ordered In₀.₆Al₀.₄P₀.₆As₀.₄ (R3m, rhombohedral), at 3 GPa by MS0 → volume per atom 23.8 A^3/atom
Li1 Pb2 Se4 Y1 (P2/m, monoclinic) by r2SCAN+rVV10 → volume per atom 26.0 A^3/atom
Hf1 Te1 (P6̄m2, hexagonal), at 4 GPa by r2SCAN → volume per atom 22.6 A^3/atom
Ca2 N3 P1 (Cmc2₁, orthorhombic) by r2SCAN → volume per atom 13.8 A^3/atom